Formula & Space group & Method & Unit cell volume [Å³] & Number of formula units Z & Volume per atom [Å³] \\
\hline
Nb$_{4}$W$_{3}$Mo$_{2}$ & P$\bar{3}$m1, no. 164 & HISS & 147.8 & 1 & 16.42 \\